orthorhombic strontium yttrate [#62], point defect V_O, site 4c at 0.49 0.25 0.28 / DFT-HSE06 (remark: further charges may be stable) / zero phonon line (hole capture at charge +1) 3.03 eV / relaxation energy (hole capture at charge +1) 1.00 eV / mean phonon energy (hole capture at charge +1) 48 meV / lower bound on the Huang Rhys factor (hole capture at charge +1) 20.7 / classical barrier to nonradiative capture (hole capture at charge +1) 1.03 eV / emission peak if radiative (hole capture at charge +1) 2.03 eV
monoclinic BiCa₃Li₂O₆ [#12] / DFT-r2SCAN / energy above hull 80 meV/atom / cohesive energy 4.75 eV/atom / density 4.77 g/cm³ / formation energy with spin-orbit coupling -2.316 eV/atom
hexagonal Hg₂SbTl₆ [#189] / DFT-r2SCAN / nearest neighbours (Hg–Tl) 3.16 Å / nearest neighbours (Tl–Sb) 3.16 Å
monoclinic NbSSe₇W₃ [#6], point defect V_W⁰ (site 3 of 3), 24-atom cell / HISS / density of states within about 0.4 eV of the Fermi level 0.226 states/eV per atom
monoclinic barium metaniobate [#12] / DFT-PBEsol / mean electron mass 1.03 m_e
orthorhombic Nb₂O₄Sr [#57] / DFT-r2SCAN / calculated least direct gap 1.66 eV
rhombohedral C₂PaY(101̄4) surface [#166] / DFT-r2SCAN / adsorption energy of whole N2 in r2SCAN -0.33 eV
In2HfS3 [P21/m] / HSE06+SOC / undoped Seebeck coefficient (best conducting, 300 K) 199 μV/K / undoped Seebeck coefficient (best conducting, 600 K) 124 μV/K / undoped Seebeck coefficient (best conducting, 900 K) 93 μV/K / undoped Seebeck coefficient (second, 300 K) -270 μV/K / undoped Seebeck coefficient (second, 600 K) -205 μV/K / undoped Seebeck coefficient (second, 900 K) -188 μV/K
cubic IrSnTcTi [#216] / r2SCAN+SOC / valence split off energy 0.009 eV / valence spin splitting 15 meV / conduction spin splitting 0.00 meV
monoclinic Cd₂HgTe₃ [#9] / r2SCAN+rVV10 / isochoric specific heat at 298 K 0.181 J/(g K)
monoclinic AgCr₃O₈ [#12] / r2SCAN+U+rVV10 / largest atomic moment 2.31 μB / magnetisation 0.00 T / lead of parallel spins over the best other order -4 meV per magnetic atom
orthorhombic sodium hyperoxide [#61] / r2SCAN shifted to the HSE06 gap / refractive index at 589 nm (along a) 2.60 / refractive index at 589 nm (along b) 2.32 / refractive index at 589 nm (along c) 2.68
triclinic C₂₁H₁₈O₇ [#1] / r2SCAN+rVV10 / elastic constant (C24) 0.0 GPa / elastic constant (C25) 1.3 GPa / elastic constant (C26) 1.7 GPa / elastic constant (C34) 2.7 GPa / elastic constant (C35) 6.0 GPa / elastic constant (C36) 1.4 GPa
rhombohedral gadolinium oxide fluoride / DFT-r2SCAN / net moment 0.00 μB/atom
monoclinic C₁₄H₈N₂O₄ [#7] / r2SCAN+rVV10 shifted to the HSE06 gap / onset of direct absorption at 1 per μm 3.86 eV / calculated onset above band gap 0.11 eV / onset of direct absorption at 10 per μm 4.08 eV / direct absorption at 589 nm 0.00 per μm / efficiency of an ideal solar cell 0.5 μm thick by direct absorption 0.2 %
orthorhombic AsBa₄BrTe₂ [#65] / r2SCAN+rVV10 / shear modulus 17 GPa / Young's modulus 43 GPa